## hexagonal KNbS2 (P63/mmc, hexagonal), F_S, in the growth that favours it most
r²SCAN with HSE06 band edges results
E_f(q = +1, E_F = E_VBM): 2.02 eV
E_f(q = 0, E_F = E_VBM): 2.45 eV
E_f(q = -1, E_F = E_VBM): 3.36 eV
E_f(q = -2, E_F = E_VBM): 4.70 eV
E_f(q = -3, E_F = E_VBM): 6.52 eV

## Sr3AlP3 (Cmce), Al vacancy, in the growth that favours it most
r²SCAN+rVV10 with HSE06 band edges results
remark: further charges may be stable
E_f(q = +3, E_F = E_VBM): 0.30 eV
E_f(q = +2, E_F = E_VBM): 1.07 eV
E_f(q = +1, E_F = E_VBM): 1.53 eV
E_f(q = 0, E_F = E_VBM): 2.69 eV
E_f(q = -1, E_F = E_VBM): 3.10 eV
E_f(q = -2, E_F = E_VBM): 3.73 eV

## Sr2BiV3O11 (P-1), Bi vacancy, in the growth that favours it most
r²SCAN with HSE06 band edges results
E_f(q = -1, E_F = E_VBM): 5.96 eV
E_f(q = -3, E_F = E_VBM): 8.62 eV

## rhombohedral Zn3GaAlSe6 (R3, rhombohedral), Mg_Al, in the growth that favours it most
r²SCAN with HSE06 band edges results
remark: further charges may be stable
E_f(q = +1, E_F = E_VBM): 1.71 eV
E_f(q = 0, E_F = E_VBM): 0.86 eV
E_f(q = -1, E_F = E_VBM): 1.32 eV

## orthorhombic SrSc2S4 (Pnma, orthorhombic), Sr_Sc, site 4c at 0.06 0.25 0.39, in the growth that favours it most
r²SCAN with HSE06 band edges results
remark: further charges may be stable
E_f(q = +1, E_F = E_VBM): 2.37 eV
E_f(q = 0, E_F = E_VBM): 1.69 eV
E_f(q = -1, E_F = E_VBM): 1.98 eV

## Ag8GeS6 (Pna21), Al on Ge's site, in the growth that favours it most
r²SCAN with HSE06 band edges results
E_f(q = +1, E_F = E_VBM): 0.92 eV
E_f(q = 0, E_F = E_VBM): 0.87 eV
E_f(q = -1, E_F = E_VBM): 0.93 eV

## cubic ordered Mg0.75Zn0.25O (Pm-3m, cubic), Zn_i, in the growth that favours it most
r²SCAN with HSE06 band edges results
remark: further charges may be stable
E_f(q = +2, E_F = E_VBM): 1.65 eV
E_f(q = +1, E_F = E_VBM): 4.93 eV
E_f(q = 0, E_F = E_VBM): 8.65 eV

## La2Ti2O7 (P21), Ho on La's site, site 2a at 0.28 0.1 0.61, in the growth that favours it most
r²SCAN with HSE06 band edges results
remark: further charges may be stable
E_f(q = 0, E_F = E_VBM): 0.30 eV
E_f(q = -2, E_F = E_VBM): 9.49 eV